When WMoLiCs3O8 [No. 156] is calculated with rSCAN (remark: doubtful: it includes the strain energy of another functional's geometry), the energy of formation is -2.3 eV/atom.

We ran r2SCAN+rVV10 on USrRb2S4 [No. 10] and found that its hole mass (along b) is 1.1 m_e and its hole mass (at 6° from a) is 15 m_e.

When Pd5AgGe2 [Immm] is calculated with r2SCAN meta-GGA, the mean interband ε2 from 800 to 2500 nm is 40.

We ran r2SCAN meta-GGA on Rh2CeSi2 [No. 139] and found that its electrons per atom (filled shells, Ce 5d) is 2.3, its band centre from the Fermi level (filled shells, Ce 5d) is -2.95 eV, its electrons per atom (filled shells, Ce 4f) is 1.1, its band centre from the Fermi level (filled shells, Ce 4f) is -0.55 eV, its electrons per atom (filled shells, Rh 4d) is 8.3 and its band centre from the Fermi level (filled shells, Rh 4d) is -3.41 eV.

When Cs2N3I [No. 127] is calculated with HSE06 hybrid DFT, the computed band gap is 5.3 eV.

When MoO8P2 [No. 12] (at 300 K) is calculated with r2SCAN+rVV10, the frequency below which heat is carried (50%) is 72 cm-1 and the frequency below which heat is carried (90%) is 358 cm-1.

When Bi2NiPdLa2 [No. 187] is calculated with AM05, the density of states within about 0.2 eV of the Fermi level is 0.498 states/eV per atom.

We ran r2SCAN meta-GGA on K3LuSb2O6 [P-3m1] and found that its energy above hull is 0.0 meV/atom, its cohesive energy is 4.59 eV/atom, its density is 4.77 g/cm³ and its formation energy with spin-orbit coupling is -2.163 eV/atom.

We ran DFT-LDA on Be4Se3O [No. 215] and found that its volume is 13 Å³/atom.

We ran HSE06 hybrid DFT on TaCuO3 [No. 167] and found that its energy of formation is -2.1 eV/atom.

We ran r2SCAN meta-GGA on BiLaRb2S4 [No. 10] (at 1 GPa) and found that its transverse speed of sound in a polycrystal is 2.318 km/s and its elastic Debye temperature is 249.5 K.

When Sn4IrRhLa2 [No. 38] is calculated with r2SCAN meta-GGA, the mean interband ε2 from 800 to 2500 nm is 22.

We ran r2SCAN+rVV10 on P6_3/mmc Ti2GaN (0001) on top of Fm-3m Cu (100), coincidence cell 2 and found that its work of separation is 4.45 J/m², its shortest distance across is 2.51 Å and its contact potential is 0.268 eV.

We ran DFT (PBEsol) on OsCsF6 [No. 148] (+3% uniaxial strain along [1-100]) and found that its lowest optical phonon at the zone centre (negative if imaginary) is 36.89 cm⁻¹.

We ran r2SCAN+rVV10 on ZrPm3Li3Se8 [No. 166] and found that its hole mass (in the ab plane) is 2.1 m_e and its hole mass (along c) is 0.35 m_e.

When Fr2TlInF6 [Fm-3m] is calculated with r2SCAN meta-GGA, the mean Bader basin volume (Fr) is 39.8 Å³, the mean Bader basin volume (Tl) is 27.1 Å³, the mean Bader basin volume (In) is 11.1 Å³ and the mean Bader basin volume (F) is 16.3 Å³.